{"formula": "Cs2Na2CdP2", "sg": "R-3m, #166", "xc": "PET-MAD-S 1.6 (machine-learned potential)", "remark": "without LO-TO splitting", "highest phonon wavenumber at q = 0 (without LO–TO splitting) [1/cm]": 354}
{"formula": "Zr2Pt9Ge", "sg": "P4/mmm, #123", "xc": "DFT-r2SCAN", "plasma frequency ω_p [eV]": 1.72, "r.m.s. Fermi speed [×10⁵ m/s]": 2.75, "product of resistivity and mean free path [×10⁻¹⁶ Ω m²]": 48.7, "lowest free-carrier plasma energy [eV]": 1.43, "largest intraband plasma frequency [eV]": 1.85, "ρ_0λ along the best axis [×10⁻¹⁶ Ω m²]": 43.5}
{"formula": "cubic barium tin oxide", "sg": "Pm-3m, #221", "case": "Hf replacing Sn, 1/8 substitution", "xc": "DSH", "calculated largest eigenvalue gap in the neighborhood of the Fermi level [eV]": 4.515, "calculated HOMO-LUMO energy gap ΔE_HL [eV]": 4.515, "observed": "BaSnO3 (cubic perovskite, Pm-3m): band gap 2.99 eV (single crystal, 298 K, indirect, melt-grown, undoped, optical absorption)"}
{"formula": "WMoSiGe3(010)", "sg": "Cm, #8", "case": "film thickness 9.8 Å", "xc": "DFT-r2SCAN", "density of states within about 0.2 eV of the Fermi energy [states/eV per atom]": 0.539}
{"formula": "SrCu2Ge2", "sg": "I4/mmm", "xc": "DFT-PBEsol", "volume per atom [Å3/atom]": 18}
{"formula": "Np2Pt2In", "sg": "P4/mbm", "xc": "DFT-r2SCAN", "magnitude of m_s(Np) with SOC [Bohr magnetons]": 3.34}
{"formula": "Fe2GeO5", "sg": "P-1, #2", "xc": "r2SCAN+U and HSE06", "max. polar LO freq. [1/cm]": 851}
{"formula": "Sr5Al9(0001)", "sg": "R-3m, #166", "case": "terminated by Sr over Al", "xc": "DFT-r2SCAN", "workfunction [eV]": 2.3}